| Crystal | Symmetry | Case | Theory | Result |
|---|---|---|---|---|
| TiFe2SrBa2O8 | P4/mmm | O interstitial | r²SCAN+U | relaxation volume Ω_rel of an interstitial oxygen atom 3.9 Å³; Δμ_tot of the cell upon incorporation of a single O atom 0.00 Bohr magnetons; abs(ΔV) for one added O atom 3.9 Å³ |
| PtAs | P-3m1 | interstitial O | r2SCAN meta-GGA | relaxation volume Ω_rel of an interstitial oxygen atom 15.5 Å³; Δμ_tot of the cell upon incorporation of a single O atom 0.00 Bohr magnetons |